1. CaZrO3 [Cmcm]: DFT (r2SCAN) (remark: has imaginary modes; without LO-TO splitting) highest zone-center phonon 793 cm-1
2. Sr2SiO4 [I4/mmm]: hybrid DFT (HSE06) (remark: without LO-TO splitting) highest zone-center phonon 627 cm-1
3. orthorhombic Mg2RaS2O [Immm]: DFT (PBEsol) (remark: without LO-TO splitting) highest zone-center phonon 673 cm-1
4. tetragonal In2Zn2FePdTi2 [P-4m2]: DFT (r2SCAN) (remark: doubtful; without LO-TO splitting) highest zone-center phonon 248 cm-1
5. In8As5Sb3 [R3m]: DFT (PBEsol) (remark: without LO-TO splitting) highest zone-center phonon 211 cm-1
6. hexagonal Al2Ti [P6_222], same cell size and shape as TiSi2: DFT (PBEsol) (remark: without LO-TO splitting) highest zone-center phonon 434 cm-1
7. cubic PbMn3 [Pm-3m]: HISS (remark: not the ground state; without LO-TO splitting) highest zone-center phonon 174 cm-1
8. cubic perovskite BaMoO3 [Pm-3m], +2.4% biaxial strain in the (001) plane: hybrid DFT (HSE06) (remark: without LO-TO splitting) highest zone-center phonon 601 cm-1
9. monoclinic CuTl2AsO4 [P2_1]: DFT (r2SCAN) (remark: without LO-TO splitting) highest zone-center phonon 832 cm-1
10. orthorhombic RhSi: DFT (r2SCAN) (remark: without LO-TO splitting) highest zone-center phonon 437 cm-1
11. Mg2CdO3 [P-3m1], -0.8% biaxial strain in the (10-10) plane: DFT (r2SCAN) (remark: without LO-TO splitting) highest zone-center phonon 610 cm-1
12. tetragonal NiRh2MgC [P4/mmm], under biaxial strain of -1.6% in the (110) plane: DFT (PBEsol) (remark: without LO-TO splitting) highest zone-center phonon 632 cm-1